Calculated properties

With hybrid DFT (HSE06), we obtain for InPO₄ in I4̄ a lowest q = 0 optical phonon frequency ν_opt (minus sign if imaginary) of 97.74 cm^-1. With DFT (PBEsol), we obtain for Li3PS4 in I-42m (on the lattice of Li3PSe4) a lowest q = 0 optical phonon frequency ν_opt (minus sign if imaginary) of 82.80 cm^-1, a relative permittivity εr (electronic contribution, averaged over directions) of 3.978, a zero-frequency electronic refractive index (directional average) of 1.994 and a Δn (ne − no) of 0.040. With hybrid DFT (HSE06), we obtain for NiCuAl in Cmcm a lowest q = 0 optical phonon frequency ν_opt (minus sign if imaginary) of 77.76 cm^-1. With DFT (PBEsol), we obtain for the calcium lanthanum titanium oxide CaLa₂TiO₆ in R3 a lowest q = 0 optical phonon frequency ν_opt (minus sign if imaginary) of 88.41 cm^-1, a relative permittivity εr (electronic contribution, averaged over directions) of 5.115, a zero-frequency electronic refractive index (directional average) of 2.262 and a Δn (ne − no) of -0.077. With GFN1-xTB (tight binding), we obtain for WSSe in R3m (remark: doubtful: it relaxed to a cell whose proportions differ from the given one's by over 8%) a lowest q = 0 optical phonon frequency ν_opt (minus sign if imaginary) of 214.2 cm^-1. With hybrid DFT (HSE06), we obtain for the Ta-Co-Zn compound TaCo₃Zn₂ in P4/mmm (remark: doubtful: the cell isn't fully relaxed) a lowest q = 0 optical phonon frequency ν_opt (minus sign if imaginary) of -186.7 cm^-1. Calculations on ScAg2InO4 in P-3m1 with PET-OMAD-S+D3(BJ) (machine-learned potential) yield a lowest q = 0 optical phonon frequency ν_opt (minus sign if imaginary) of 14.25 cm^-1, an average lattice thermal conductivity at 300 K of 12.16 W m⁻¹ K⁻¹, a lattice thermal conductivity perpendicular to the c axis at 300 K of 12.89 W m⁻¹ K⁻¹, a κph ∥ c at 300 K of 10.70 W m⁻¹ K⁻¹ and a Tr(κL)/3 at 300 K with zero isotopic mass variance of 12.20 W m⁻¹ K⁻¹. With DFT (r2SCAN), we obtain for the indium gallium phosphide In₂GaP₃ in P3m1 ((0001)-plane biaxial strain: -1.5%) a lowest q = 0 optical phonon frequency ν_opt (minus sign if imaginary) of 50.88 cm^-1, an average lattice thermal conductivity at 300 K of 38.96 W m⁻¹ K⁻¹, a lattice thermal conductivity perpendicular to the c axis at 300 K of 39.84 W m⁻¹ K⁻¹, a κph ∥ c at 300 K of 37.19 W m⁻¹ K⁻¹ and a Tr(κL)/3 at 300 K with zero isotopic mass variance of 39.75 W m⁻¹ K⁻¹. With DFT (LDA), we obtain for the Sr-Hf-Pd compound SrHfPd₂ in P4/mmm a lowest q = 0 optical phonon frequency ν_opt (minus sign if imaginary) of 66.91 cm^-1. With BEEF-vdW, we obtain for Ta2CrFe in P4/mmm a lowest q = 0 optical phonon frequency ν_opt (minus sign if imaginary) of 88.70 cm^-1. With SevenNet-l3i5 (machine-learned potential), we obtain for In₄GaAs₄Sb in R3m (at the lattice parameters of In₄GaP₄Sb) a lowest q = 0 optical phonon frequency ν_opt (minus sign if imaginary) of 13.75 cm^-1. Calculations on ordered Ga₀.₄Al₀.₆As in Cm with GFN1-xTB (tight binding) yield a lowest q = 0 optical phonon frequency ν_opt (minus sign if imaginary) of 54.21 cm^-1.